When Pb₃SeSTe (C2/c, No. 15) is calculated with SevenNet-0 (machine-learned potential), the cell volume is 741.1 Å³ and the number of formula units Z is 4.

We ran r²SCAN+rVV10 on In₅LiSe₄S₄ (F4̄3m, No. 216) and found that its cell volume (56 atoms) is 1325 Å³.

We ran r²SCANh on Al₅Sc₃O₁₂ (Ia3̄d, No. 230) and found that its cell volume is 1578 Å³ and its number of formula units Z is 8.

We ran HSE on CuYMgAsP (Cm, No. 8) and found that its cell volume is 397.7 Å³ and its number of formula units Z is 4.

We ran MACE-MPA-0 (machine-learned potential) on TiMoN (I41md) and found that its cell volume (12 atoms) is 145.9 Å³.

When BiSnGeO5 (P1) is calculated with r²SCAN+rVV10, the cell volume (64 atoms) is 798.7 Å³ and the volume per atom is 12.48 Å³.

When Al₂CdZn₂ (I4/mmm, No. 139) is calculated with PET-MAD-S 1.6 (machine-learned potential), the cell volume (Z = 2) is 178.7 Å³.

We ran r²SCAN on Zr₆ON₅ (C2/m, No. 12) and found that its cell volume (Z = 2) is 289.9 Å³.

We ran GGA-PBE on Cd (Fm-3m) and found that its cell volume (4 atoms) is 90.02 Å³.

When PbBa₂TeO₆ (C2/m, No. 12) is calculated with HSE, the cell volume is 324.0 Å³ and the number of formula units Z is 2.

We ran r²SCAN+rVV10 on Sm2ZnSb4 (P-4m2) and found that its cell volume is 186.8 Å³ and its number of formula units Z is 1.

When Ta2Rh2In (I4/mmm) is calculated with HSE, the cell volume is 168.1 Å³ and the number of atoms in the cell is 10.

We ran MACE-MPA-0 (machine-learned potential) on TiNbSnSrO₆ (F4̄3m, No. 216) and found that its cell volume is 524.4 Å³ and its number of formula units Z is 4.

We ran PET-OMat-S (machine-learned potential) on Cd₃Gd (P6₃/mmc, No. 194) and found that its cell volume is 196.6 Å³ and its number of atoms in the cell is 8.

We ran GGA-PBE on NiCoPt₂Si₄ (Pm, No. 6) and found that its cell volume is 109.7 Å³ and its number of atoms in the cell is 8.

We ran GGA-PBEsol on Hf₃ScC₂Se₂ (P3m1, No. 156) and found that its cell volume is 124.1 Å³, its number of formula units Z is 1 and its volume per atom is 15.51 Å³.